Calculated properties

r²SCAN+rVV10 with HSE06 band edges predicts that monolayer SnSe on Cu3Au(111) (remark: this method failed a lab check: a barrier's change between two contacts, against spectra) has a ΦBn of 0.805 eV and a ΦBp of 0.740 eV.
r²SCAN+rVV10 with HSE06 band edges predicts that a TmTl(100) (Pm3̄m) contact to Ba₂ZnBi₂(010) (Ibam) (remark: this method failed a lab check: a barrier's change between two metals on one substrate; 4f levels left out) has a ΦBn of 0.29 eV and a ΦBp of -0.26 eV.
r²SCAN+rVV10 with HSE06 band edges gives a Sr₂Ru₃O₁₀(100) (C2/m) contact to AlAs(110) (F4̄3m) (remark: this method failed a lab check: a barrier's change between two metals on one substrate) a ΦBn of 0.98 eV and a ΦBp of 1.00 eV.
r²SCAN with HSE06 band edges gives ScB2 on Ga2AsP(110) (remark: this method failed its lab check) a ΦBn of 0.92 eV and a ΦBp of 0.89 eV.